Simulation summary

DFT-r2SCAN gives CuY3N in Cmcm, orthorhombic a nearest-neighbour Y–N distance of 2.43 Å and a nearest-neighbour Y–Cu distance of 2.89 Å. DFT-r2SCAN predicts that YLi3S3 in R-3, rhombohedral has a nearest-neighbour Li–S distance of 2.42 Å and a nearest-neighbour Y–S distance of 2.73 Å. r2SCAN+rVV10 predicts that C22H32N2NiO10 in P1, triclinic has a nearest-neighbour H–O distance of 0.98 Å, a nearest-neighbour H–C distance of 1.08 Å, a nearest-neighbour C–O distance of 1.25 Å, a minimum C–C interatomic distance of 1.38 Å, a nearest-neighbour N–C distance of 1.47 Å and a nearest-neighbour Ni–O distance of 2.04 Å. r2SCAN+rVV10 predicts that ScPbRbCl6 in P-31c, trigonal has a nearest-neighbour Sc–Cl distance of 2.50 Å, a nearest-neighbour Pb–Cl distance of 2.88 Å and a nearest-neighbour Rb–Cl distance of 3.22 Å. r2SCAN+rVV10 gives C16H16HgN2O8S2 in P-1 a nearest-neighbour H–C distance of 1.08 Å, a nearest-neighbour C–O distance of 1.23 Å, a nearest-neighbour N–O distance of 1.24 Å, a minimum C–C interatomic distance of 1.38 Å, a nearest-neighbour C–S distance of 1.77 Å and a nearest-neighbour Hg–S distance of 2.44 Å. r2SCAN+U+rVV10 predicts that Fe2LiCsCl8 in C2/m, monoclinic has a nearest-neighbour Fe–Cl distance of 2.19 Å, a nearest-neighbour Li–Cl distance of 2.49 Å and a nearest-neighbour Cs–Cl distance of 3.45 Å. DFT-r2SCAN predicts that ZnBaTe2O7 in Ama2, orthorhombic has a nearest-neighbour Te–O distance of 1.86 Å, a nearest-neighbour Zn–O distance of 2.01 Å and a nearest-neighbour Ba–O distance of 2.80 Å. DFT-r2SCAN predicts that T-50 boron has a minimum B–B interatomic distance of 1.70 Å. DFT-r2SCAN gives KIO3 (potassium iodate) in R3, rhombohedral a nearest-neighbour I–O distance of 1.81 Å and a nearest-neighbour K–O distance of 2.75 Å. DFT-r2SCAN gives Rh4TaMg3 in Pmmm, orthorhombic a nearest-neighbour Ta–Rh distance of 2.58 Å and a nearest-neighbour Mg–Rh distance of 2.63 Å. DFT-r2SCAN gives AuCuSb in P4/nmm, tetragonal a nearest-neighbour Cu–Au distance of 2.70 Å and a nearest-neighbour Cu–Sb distance of 2.79 Å. DFT-r2SCAN gives BaSrLa2Ir in P4/mmm a nearest-neighbour La–Ir distance of 2.84 Å, a nearest-neighbour Sr–Ir distance of 3.16 Å and a nearest-neighbour Ba–Sr distance of 4.02 Å. DFT-r2SCAN predicts that In3Ir2Ti3 in P-62m, hexagonal has a nearest-neighbour Ti–Ir distance of 2.67 Å and a nearest-neighbour Ir–In distance of 2.87 Å. r2SCAN+rVV10 gives C22H18O8 in P-1, triclinic a nearest-neighbour H–O distance of 0.97 Å, a nearest-neighbour C–H distance of 1.08 Å, a nearest-neighbour C–O distance of 1.23 Å and a minimum C–C interatomic distance of 1.38 Å. r2SCAN+U gives CrLaF7 in P2_1/c, monoclinic a nearest-neighbour Cr–F distance of 1.80 Å and a nearest-neighbour La–F distance of 2.31 Å. r2SCAN+U+rVV10 gives MnCs3Br7 in P4/mbm, tetragonal a nearest-neighbour Mn–Br distance of 2.47 Å and a nearest-neighbour Cs–Br distance of 3.57 Å. r2SCAN+rVV10 gives DyN3O9 in P2_1/c, monoclinic a nearest-neighbour N–O distance of 1.22 Å and a nearest-neighbour Dy–O distance of 2.32 Å. DFT-r2SCAN predicts that AlPtMgLa in Amm2, orthorhombic has a nearest-neighbour Pt–Al distance of 2.64 Å, a nearest-neighbour Mg–Pt distance of 2.70 Å and a nearest-neighbour La–Pt distance of 2.83 Å. DFT-r2SCAN gives LuPdGe in Imm2 a nearest-neighbour Pd–Ge distance of 2.52 Å, a nearest-neighbour Lu–Pd distance of 2.90 Å and a nearest-neighbour Lu–Ge distance of 2.93 Å. r2SCAN+rVV10 predicts that C9H9NO3S in P-1 has a nearest-neighbour C–H distance of 1.08 Å, a nearest-neighbour C–O distance of 1.22 Å, a minimum C–C interatomic distance of 1.38 Å, a nearest-neighbour C–N distance of 1.40 Å and a nearest-neighbour O–S distance of 1.44 Å. DFT-r2SCAN gives RuSrBaO4 in I4mm, tetragonal a nearest-neighbour Ru–O distance of 1.97 Å, a nearest-neighbour Ba–O distance of 2.56 Å and a nearest-neighbour Sr–O distance of 2.58 Å. DFT-r2SCAN gives CaN in C2/m, monoclinic a minimum N–N interatomic distance of 1.24 Å and a nearest-neighbour Ca–N distance of 2.37 Å. r2SCAN+rVV10 predicts that C7H10Cl3NO4 in P3_1, trigonal has a nearest-neighbour H–O distance of 1.01 Å, a nearest-neighbour H–N distance of 1.03 Å, a nearest-neighbour C–H distance of 1.09 Å, a nearest-neighbour C–O distance of 1.22 Å, a minimum C–C interatomic distance of 1.52 Å and a nearest-neighbour C–Cl distance of 1.78 Å. r2SCAN+rVV10 gives Os2RaF12 in P-1, triclinic a nearest-neighbour Os–F distance of 1.84 Å and a nearest-neighbour Ra–F distance of 2.82 Å.